DFT results

When LuYbRbF6 (space group P3m1) is calculated with r²SCAN, the net magnetic moment is 0.00 μB/formula unit.

We ran GGA-PBEsol on Ga3Co4Ni (space group P4/mmm) (remark: doubtful; another spin order may be lower) and found that its net magnetic moment is 2.16 μB/formula unit.

When NbNBr2 (space group Imm2) is calculated with r2SCAN+rVV10, the net magnetic moment is 0.00 μB/formula unit.

When Rh5Fe2W (space group I4/mmm) is calculated with r²SCAN, the net magnetic moment is 0.00 μB/formula unit.

We ran r²SCAN on Sc10CsTe12 (space group P-3) and found that its net magnetic moment is 0.00 μB/formula unit.

When InZnCsAs2 (space group Pnma) is calculated with HSE06+D3, the net magnetic moment is 0.00 μB/formula unit.

When Zr5BeSn3 (space group P63/mcm) is calculated with GGA-PBEsol, the net magnetic moment is 0.00 μB/formula unit.

We ran optB86b-vdW on Zr2Si (space group I4/mcm) and found that its net magnetic moment is 0.00 μB/formula unit.

When cubic FeBaO3 is calculated with DFT-LDA, the net magnetic moment is 3.45 μB/formula unit.

When MnPtSb (space group F-43m) is calculated with GGA-PBE, the net magnetic moment is 4.02 μB/formula unit.

We ran r2SCAN+U on BaSiF6 (space group R-3m) and found that its net magnetic moment is 0.00 μB/formula unit.

When MoTaHfSe6 (space group P3) is calculated with r2SCAN+rVV10 (remark: the magnetic order is undecided), the net magnetic moment is 0.00 μB/formula unit.